Simulation summary

We ran hybrid DFT (HSE06) on C8H16Cl2CuHg2N8 [P-1] and found that its computed band gap is 3.90 eV.